{"compound": "normal spinel Mg2SnO4", "space_group": "Fd-3m", "method": "DFT (r2SCAN)", "unit cell volume [Å³]": 627.8, "number of formula units Z": 8}
{"compound": "MgAg₂SiTe₄", "space_group": "Fmm2", "method": "SevenNet-0 (machine-learned potential)", "unit cell volume [Å³]": 1028, "number of atoms in the cell": 32}